With rVV10, we obtain for As₂SSe₂ in R3̄m a lowest q = 0 optical phonon frequency ν_opt (minus sign if imaginary) of 38.22 1/cm.

Calculations on the (112̄0) RaCd₂P₂ surface in P3̄m1 (4.4 Å thick layer) with N12-SX yield a theoretical direct band gap of 1.619 eV.

Calculations on Pd6AuSn2 in C2/m with DFT-r2SCAN yield a plasma frequency of 5.93 eV, a Fermi-surface rms average of v_F of 8.07 ×10⁵ m/s, a ρλ of 11.6 ×10⁻¹⁶ Ω m², a plasma frequency along the direction where it is lowest of 4.57 eV, a Drude plasma energy (maximum over directions) of 6.75 eV and a ρλ product along the best axis of 9.17 ×10⁻¹⁶ Ω m².

With DFT-HSE06, we obtain for a K monovacancy (VK) in KH₄F₅ in I4₁/a (remark: further charges may be stable) a (0/−) level relative to the valence band maximum of 1.99 eV and a (0/−) level's depth below the conduction band minimum of 7.96 eV.

Calculations on B20 PtAl in P213 (at 600 K) with DFT-r2SCAN yield a phonon frequency at which cumulative κ_lat reaches 50% of the total of 63 1/cm and a phonon frequency at which cumulative κ_lat reaches 90% of the total of 103 1/cm.

Calculations on Tm₂Sn₂O₇ (thulium stannate) in Fd3̄m (evaluated at temperature T = 300 K) with DFT-r2SCAN yield a frequency below which phonons contribute 50% of κ_L in 100 nm grains of 77 1/cm and a frequency below which phonons contribute 90% of κ_L in 100 nm grains of 343 1/cm.

Calculations on NaAlSnTeSe₃ in P1 (pressurized to 6 GPa) with DFT-r2SCAN yield a lowest q = 0 optical phonon frequency ν_opt (minus sign if imaginary) of 54.15 1/cm, an average electronic part of the relative permittivity of 6.941 and a long-wavelength index of refraction (isotropic average) of 2.635.

Calculations on the H interstitial (Hᵢ) in SrYF₅ in C2/c with DFT-HSE06 yield a (+/−) level relative to the valence band maximum of 6.34 eV and a (+/−) level's depth below the conduction band minimum of 3.14 eV.

With r2SCAN+D3(BJ), we obtain for 3R-niobium disulphide (shear strain of +1.5% between the [112̄0] and [11̄00] directions) a theoretical E_g of 0.00 eV. Experimentally, unstrained NbS2 (phase not stated) has a band gap of 0 eV (a metal, no gap).

Calculations on FePS3 in C2/m with BEEF-vdW yield a formation energy per atom of -0.28 eV atom⁻¹.

Calculations on K₃NpO₄(O₂) in P2₁/c (evaluated at temperature T = 300 K) with DFT-r2SCAN yield a third-order force as a percentage of the second-order force for classical thermal displacements of 18, a four-phonon scattering as a percentage of all scattering of heat-carrying phonons of 18 and a tunnelling contribution as a percentage of thermal conductivity of 20.

With DFT-r2SCAN, we obtain for YCoRu in Imma an average Bader charge of Y of 1.55 e, an average Bader charge of Co of -0.47 e and an average Bader charge of Ru of -1.08 e.

With r2SCAN + SOC, we obtain for electrons in LiSr2NH2 in Pnma a Seebeck coefficient α for a doping density of 1e+18/cm³ at 300 K of -637 μV K⁻¹, a Seebeck coefficient α for a doping density of 1e+19/cm³ at 300 K of -439 μV K⁻¹, a Seebeck coefficient α for a doping density of 1e+20/cm³ at 300 K of -245 μV K⁻¹ and a Seebeck coefficient α for a doping density of 1e+21/cm³ at 300 K of -91 μV K⁻¹.

Calculations on CaMg3Ga2 in C2/m with DFT-r2SCAN yield a distance between nearest gallium atoms of 2.41 Å, a distance between the nearest magnesium and gallium atoms of 2.69 Å and a distance between the nearest calcium and gallium atoms of 3.28 Å.

Calculations on KNa₂CuF₈ in P1̄ with r2SCAN shifted to the HSE06 gap yield a direct absorption onset at α = 10 μm⁻¹ of 1.99 eV and an ideal PCE at 0.5 μm absorber thickness (direct transitions only) of 18.2 %.

With PET-OMAD-S (machine-learned potential), we obtain for VRu₂Zn in P4/mmm (remark: without LO-TO splitting) a highest optical phonon frequency at Γ of 280 1/cm.